DFT results

With r2SCAN+U and HSE06, we obtain for Sr2ErMoO6 (P21/c) an ε_s of 27.

Calculations on Sc vacancy in ScInS3 (Cmc21) (in the growth that favours it most) with r2SCAN+rVV10 with HSE06 band edges (remark: further charges may be stable) yield a defect formation energy E^f for a mid-gap Fermi level of 1.88 eV.

Calculations on Ba4Se2IBr (P2/m, monoclinic) with r2SCAN+rVV10 yield a partial DOS of Ba 5d states at E_F per eV and Ba atom of 0.84, a partial DOS of Se 4p states at E_F per eV and Se atom of 0.037, a partial DOS of I 5p states at E_F per eV and I atom of 0.040 and a partial DOS of Br 4p states at E_F per eV and Br atom of 0.041.

Calculations on BaSe2S (P21) (temperature: 600, bands: hse06, carriers: electrons, doping: 19) with AMSET without the carriers' screening of phonons (r2SCAN's bands fitted to HSE06's, with spin-orbit coupling) yield a μ_e (AMSET, 600 K) of 7 cm²/(V s), a second-best-axis μ_n at 600 K computed with AMSET of 9 cm²/(V s), a relative contribution of polar optical phonons to electron scattering in the pure crystal at 600 K of 98 %, an electron POP scattering rate at 600 K (undoped crystal) of 287.1 per ps, an electron mobility at n = 10¹⁹ cm⁻³ and 600 K (AMSET) of 7 cm²/(V s) and an n-type electrical conductivity from AMSET at a carrier density of 10¹⁹ cm⁻³ and T = 600 K of 11 S/cm.